Compound; Space group; Theory; Result
HfClI₃; P6₃mc; DFT (LDA); "volume of the unit cell (Z = 2) 395.0 Å³; volume per atom 39.50 Å³"
lead zinc nitride (PbZn₂N₂); P-3m1; DFT-PBEsol; "volume of the unit cell 69.65 Å³; number of formula units Z 1"
SnSF₂; P3m1; r²SCAN+rVV10; "volume of the unit cell (4 atoms) 67.16 Å³; volume per atom 16.79 Å³"
Fe-Co-Pd-Ni compound FeCo₃PdNi₃; P-4m2; DFT-PBEsol; "volume of the unit cell 88.37 Å³; number of formula units Z 1"
cadmium zinc telluride (CdZn₃Te₄); Cm; bond-order (force field); "volume of the unit cell 462.9 Å³; number of atoms in the cell 16"
Zn₂SeTe; P-4m2; PBE+D3; "volume of the unit cell 101.5 Å³; number of formula units Z 1"
SnHgSeTe; Pmm2; DFT-PBEsol; volume of the unit cell (4 atoms) 109.2 Å³
In5PAs4; I-4; PET-OMat-S (machine-learned potential); "volume of the unit cell 579.8 Å³; number of atoms in the cell 20"